Simulation summary

crystal  space group  case  method  remark  result
HgIn4As4Se  R3m, rhombohedral  Se antisite on the As site (SeAs), 3a site (0, 0, 0.05), most favorable growth conditions for the defect  r2SCAN+rVV10 with HSE06 band edges  Its formation energy is below zero at every Fermi level, so either the crystal takes up this defect in bulk, or a competing phase that would limit it isn't listed  E_form (EF at midgap) -0.36 eV
Sr2Ir3PtSb4  P-4m2, tetragonal  -  r2SCAN  -  Sr-site Vzz 0.79 ×10²¹ V/m²; electric field gradient asymmetry η at the strontium nucleus 0.95; absolute value of the nuclear quadrupole coupling constant of strontium 5.84 MHz; highest NQR transition frequency for Sr 0.899 MHz
SiC3O8  C2  -  SevenNet-0 (machine-learned potential)  -  GH 49.62 GPa; Hill-averaged Young's modulus 123.7 GPa; highest phonon frequency at q = 0 for the cell used in the calculation 1227 1/cm; ν (Hill average) 0.246; longitudinal sound velocity vl (polycrystalline) 7.604 km s⁻¹; transverse wave speed cT in a polycrystalline solid 4.411 km s⁻¹
AgAlTeS  I212121, orthorhombic  -  r2SCAN+rVV10  -  computed electronic band gap 1.44 eV
HgZnSe2  R3m  -  r2SCAN  -  density ρ 6.769 g/cm3; mean nearest-neighbour distance 2.525 Å; lattice parameter a 4.169 Å; c 41.45 Å; ⟨d⟩ from the Se site to its 4 NNs 2.570 Å
keutschite (AgCu2AsS4)  -  F-for-S substitution (FS), optimal growth conditions for forming the defect  r2SCAN with HSE06 band edges  -  formation energy at the VBM for charge state -1 1.55 eV
TaCoGe  Pnma  -  r2SCAN  -  bulk modulus B 233 GPa
MgMn2Pd9  P4/mmm, tetragonal  -  r2SCAN  metallic, and in good metals electrons carry most of the heat  B/G 3.02; longitudinal wave velocity 4.69 km s⁻¹; vt 2.25 km s⁻¹; Debye sound velocity vD 2.53 km s⁻¹; T_Debye 306 K; minimum lattice thermal conductivity κ_min 0.84 W/(m·K)